Simulation summary

## Cu₈In₃Sn [No. 156], V_In× defect (next to 12 Cu and 4 In), 36 atoms/cell
r²SCAN results
mean outward shift of the defect site's first shell of neighbours: -0.164 Å
largest shift of a host atom: 2.570 Å

## FeTi₂O₂(PO₄)₂ [No. 14]
r2SCAN+U results
bulk modulus: 100 GPa

## (101) chalcopyrite CaGeN₂ surface, top layer a half layer of N, then Ca
r²SCAN results
calculated gap at face: 1.48 eV

## Zr2Sn [I4/mmm]
GGA-PBEsol results
volume: 22 Å³ per atom

## Pm-3m SrHg(111) on R3m InSe(0001)
r2SCAN+rVV10 with HSE06 band edges results
remark: this method failed a lab check: a barrier's change between two metals on one substrate
electron barrier: 0.11 eV
hole barrier: 1.01 eV

## Na4Cu3FeO8 [R-3m]
r2SCAN+U results
electrons per atom (filled shells, Cu 3d): 9.0
band centre from the valence band top (filled shells, Cu 3d): -4.76 eV
electrons per atom (filled shells, Fe 3d): 5.7
band centre from the valence band top (filled shells, Fe 3d): -5.53 eV
electrons per atom (filled shells, O 2p): 5.1
band centre from the valence band top (filled shells, O 2p): -2.62 eV

## Mo3Rh [Pm-3n]
HSE06 results
volume: 15 Å³ per atom

## Cu₂InBS₄ [No. 82]
B3LYP results
remark: without LO-TO splitting
top optical phonon: 577 cm⁻¹

## FeNi₂Te₄ [No. 12], (001)-plane biaxial strain: +1%
CHGNet 0.3.0 (machine-learned potential) results
energy relative to the unstrained cell: 0.887 meV/atom
mean in-plane stress, positive in tension: 0.694 GPa

## HfSnGe₂O₇ [No. 5]
r2SCAN shifted to the HSE06 gap results
refractive index at long wavelengths: 1.99
electronic permittivity: 3.97
refractive index at 589 nm: 2.05
birefringence at long wavelengths: 0.053
birefringence at 589 nm: 0.054
Abbe number: 25

## Zr₂N₂S (0001)/zinc oxide (0001)A junction, lattice match 2
r2SCAN+rVV10 results
work of separation: 2.35 J/m²
shortest distance across: 1.97 Å
interface dipole: 1.72 eV

## NaCrF4 [P21/c]
r2SCAN+U results
energy above hull: 0.0 meV/atom
density: 3.37 g/cm³